According to r²SCAN+rVV10 shifted to the HSE06 gap, monoclinic C6H4N2O6 (space group P21/c) has an index of refraction at 589 nm for light polarized 43° from the c-axis of 1.76, an index of refraction for b-polarized light (589 nm) of 1.94 and an index of refraction at 43° to the a-axis for a wavelength of 589 nm of 2.49. At the DFT (r2SCAN) level, monoclinic Tm2MoO6 (space group C2/c) shows a modulus of rigidity (G) of 61 GPa and an elastic modulus (E) of 159 GPa. At the r²SCAN+rVV10 level, monoclinic TiAsSe4 (space group C2/m) shows a g(E_F) of 0.46 per eV per atom. According to DFT (r2SCAN), ZrNb2C2 (space group Immm) has an ε″ (interband, 3 eV) of 13 and an ε″ (interband, 5 eV) of 12.